DFT results

MgZrRuRh (space group P4mm) by r2SCAN meta-GGA → CIELAB lightness 74, CIE 1976 a* coordinate 0.00, CIELAB b* 1, CIELAB chroma C* 1
Sr₂MgCu₄Ga₃ (space group P4̄m2) by r2SCAN meta-GGA → CIELAB lightness 87, CIE 1976 a* coordinate -4, CIELAB b* 10, CIELAB chroma C* 11
Sc₂TiGaC (space group P4/mmm) by r2SCAN meta-GGA → CIELAB lightness 78, CIE 1976 a* coordinate -3, CIELAB b* 0.00, CIELAB chroma C* 3
Pt₃Zn₄ (space group R3̄m) by r2SCAN meta-GGA → CIELAB lightness 82, CIE 1976 a* coordinate 1, CIELAB b* 2, CIELAB chroma C* 2
La₈Si₅Bi (space group I4̄) by r2SCAN meta-GGA → CIELAB lightness 72, CIE 1976 a* coordinate 0.00, CIELAB b* -1, CIELAB chroma C* 1
Ru₂RhPt (space group Pmma) by r2SCAN meta-GGA → CIELAB lightness 91, CIE 1976 a* coordinate 0.00, CIELAB b* 2, CIELAB chroma C* 2
Co₂NiRh (space group I4/mmm) by r2SCAN meta-GGA → CIELAB lightness 84, CIE 1976 a* coordinate 2, CIELAB b* -1, CIELAB chroma C* 2
YMgAl₃ (space group Cmcm) by r2SCAN meta-GGA → CIELAB lightness 83, CIE 1976 a* coordinate -2, CIELAB b* -3, CIELAB chroma C* 4
Mg₆PtGa₂ (space group P6̄2m) by r2SCAN meta-GGA → CIELAB lightness 90, CIE 1976 a* coordinate 0.00, CIELAB b* 4, CIELAB chroma C* 4
La₂RhAu₃Sn₄ (space group P4̄m2) by r2SCAN meta-GGA → CIELAB lightness 79, CIE 1976 a* coordinate -2, CIELAB b* 7, CIELAB chroma C* 7
Li3Rh2Al4 (space group P-3m1) by r2SCAN meta-GGA → CIELAB lightness 80, CIE 1976 a* coordinate 6, CIELAB b* 7, CIELAB chroma C* 10
Zr2NiSi (space group P21/m) by r2SCAN meta-GGA → CIELAB lightness 73, CIE 1976 a* coordinate 4, CIELAB b* 1, CIELAB chroma C* 4
CaLa2Zn8 (space group Immm) by r2SCAN meta-GGA → CIELAB lightness 83, CIE 1976 a* coordinate -2, CIELAB b* 3, CIELAB chroma C* 4
LaAu2InGa (space group P4/nmm) by r2SCAN meta-GGA → CIELAB lightness 80, CIE 1976 a* coordinate -2, CIELAB b* 14, CIELAB chroma C* 15
TaIrZn₂ (space group Pmmn) by r2SCAN meta-GGA → CIELAB lightness 78, CIE 1976 a* coordinate -1, CIELAB b* 7, CIELAB chroma C* 7
cubic Laves phase NbBe₂ by r2SCAN meta-GGA → CIELAB lightness 78, CIE 1976 a* coordinate 0.00, CIELAB b* -5, CIELAB chroma C* 5
ScGeTe₃ (space group P2₁/m) by r2SCAN+rVV10 → CIELAB lightness 67, CIE 1976 a* coordinate 2, CIELAB b* -1, CIELAB chroma C* 3
CaPd₄In (space group F4̄3m) by r2SCAN meta-GGA → CIELAB lightness 84, CIE 1976 a* coordinate -3, CIELAB b* 2, CIELAB chroma C* 4
Ca₄YPt₅ (space group P4/mmm) by r2SCAN meta-GGA → CIELAB lightness 86, CIE 1976 a* coordinate 0.00, CIELAB b* 11, CIELAB chroma C* 11
Ba₂NiIrSi₂ (space group P4̄m2) by r2SCAN+rVV10 → CIELAB lightness 72, CIE 1976 a* coordinate 2, CIELAB b* 12, CIELAB chroma C* 12
Sc₃MgGa₂ (space group P4/mmm) by r2SCAN meta-GGA → CIELAB lightness 81, CIE 1976 a* coordinate 0.00, CIELAB b* 6, CIELAB chroma C* 6
Nd₂Mn₃Cu₉As₇ (space group P6̄) by r2SCAN meta-GGA → CIELAB lightness 77, CIE 1976 a* coordinate 0.00, CIELAB b* 3, CIELAB chroma C* 3
VCo₅ (space group Cmmm) by r2SCAN meta-GGA → CIELAB lightness 82, CIE 1976 a* coordinate 1, CIELAB b* -1, CIELAB chroma C* 1
SrPt₂Cu₃ (space group P6/mmm) by r2SCAN meta-GGA → CIELAB lightness 77, CIE 1976 a* coordinate 2, CIELAB b* 4, CIELAB chroma C* 5
Sr₂Ni₃AgSb₄ (space group P4̄m2) by r2SCAN meta-GGA → CIELAB lightness 63, CIE 1976 a* coordinate 12, CIELAB b* -6, CIELAB chroma C* 14
Ni₅Si₃ (space group P6₃/mcm) by r2SCAN meta-GGA → CIELAB lightness 76, CIE 1976 a* coordinate -1, CIELAB b* 5, CIELAB chroma C* 5
La₂Ir₄GaSi₃ (space group P4̄m2) by r2SCAN meta-GGA → CIELAB lightness 75, CIE 1976 a* coordinate 0.00, CIELAB b* 4, CIELAB chroma C* 4
Fe6RhIr (space group P4/mmm) by r2SCAN meta-GGA → CIELAB lightness 81, CIE 1976 a* coordinate 0.00, CIELAB b* 8, CIELAB chroma C* 8
La2Rh3Ge (space group R-3m) by r2SCAN meta-GGA → CIELAB lightness 78, CIE 1976 a* coordinate 1, CIELAB b* 3, CIELAB chroma C* 3
Ba₂ScPd₃Sb₄ (space group P4̄m2) by r2SCAN+rVV10 → CIELAB lightness 69, CIE 1976 a* coordinate -2, CIELAB b* -2, CIELAB chroma C* 3
YZnSi (space group P6̄m2) by r2SCAN meta-GGA → CIELAB lightness 74, CIE 1976 a* coordinate -2, CIELAB b* 7, CIELAB chroma C* 7
Pd3Pb2Te2 (space group Pmmn) by r2SCAN meta-GGA → CIELAB lightness 75, CIE 1976 a* coordinate 1, CIELAB b* -3, CIELAB chroma C* 3